First-principles data

- Na2BiNpSe4 in P2/m: r2SCAN+rVV10 shifted to the HSE06 gap calculated onset above band gap 0.54 eV, onset of direct absorption at 10 per μm 2.31 eV, direct absorption at 589 nm 0.91 per μm, efficiency of an ideal solar cell 0.5 μm thick by direct absorption 19.7 %